Simulation summary

When rhenium incorporated on the zirconium site in a-O-Zr (33.3 at.% Zr, balance O) is calculated with DFT-HSE06 (remark: this method missed its lab check; a learned potential made the glass), the standard deviation over sites of the vertical level above valence band (charge 0 to -1) is 0.07 eV and the standard deviation over sites of the vertical level above valence band (charge -1 to 0) is 0.60 eV.

When H on O's site in amorphous Si4O5N2 is calculated with DFT-HSE06 (remark: this method missed its lab check in oxides; a learned potential made the glass; HSE06 spreads holes too much in silica; only 2 of 6 sites gave a value), the standard deviation over sites of the vertical level above valence band (charge -1 to 0) is 0.73 eV.